MoZrS4 (space group Pmmn) / PBE+D3(BJ) / calculated bandgap energy: 0.00 eV